DFT results

According to r²SCAN+U, trigonal CrCmTeO6 (P-31c) has a field gradient Vzz (O) of 9.63 ×10²¹ V/m², a field gradient's asymmetry (O) of 0.66, a quadrupole coupling size (O) of 5.96 MHz and a highest NQR line (O) of 1.67 MHz. At the r²SCAN+rVV10 level, monoclinic C9H4Br3N (P21/c) shows a field gradient Vzz (N) of -9.57 ×10²¹ V/m², a field gradient's asymmetry (N) of 0.25, a quadrupole coupling size (N) of 4.73 MHz and a highest NQR line (N) of 3.84 MHz. According to DFT (r2SCAN), rhombohedral CaMgAu4Zn2 (R-3m) has a field gradient Vzz (Ca) of -0.53 ×10²¹ V/m², a field gradient's asymmetry (Ca) of 0.00, a quadrupole coupling size (Ca) of 0.526 MHz, a highest NQR line (Ca) of 0.113 MHz, a field gradient Vzz (Mg) of 0.03 ×10²¹ V/m² and a field gradient Vzz (Zn) of 4.25 ×10²¹ V/m². According to DFT (r2SCAN), monoclinic BaSr8In2 (C2/m) has a field gradient Vzz (In) of -10.6 ×10²¹ V/m², a field gradient's asymmetry (In) of 0.78, a quadrupole coupling size (In) of 198 MHz and a highest NQR line (In) of 31.3 MHz.